Simulation summary

Pt2TiAl (Pmmm)
functional: DFT-r2SCAN
shear elastic modulus: 79.2 GPa
modulus of elasticity: 210 GPa
Poisson's ratio ν: 0.33
density ρ: 12.9 g cm⁻³
B: 202 GPa
elastic anisotropy index Aᵁ: 1.7

K3LaBi2S6 (C2/m)
functional: r2SCAN+rVV10
volume: 27.4 Å³ per atom

CaPtZn intermetallic (P-62m)
functional: DFT-r2SCAN
calcium electric field gradient (Vzz): -1.45 ×10²¹ V/m²
EFG asymmetry (Ca): 0.06
magnitude of the Ca quadrupole coupling constant: 1.43 MHz
position of the highest-frequency peak in the calcium NQR spectrum: 0.306 MHz
zinc electric field gradient (Vzz): 2.01 ×10²¹ V/m²
EFG asymmetry (Zn): 0.89

YPt2Zn2 intermetallic (I4/mmm)
functional: DFT-r2SCAN
stiffness coefficient c11: 147 GPa
stiffness coefficient c12: 104 GPa
stiffness coefficient c13: 120 GPa
stiffness coefficient c33: 196 GPa
stiffness coefficient c44: 35.1 GPa
stiffness coefficient c66: 36.1 GPa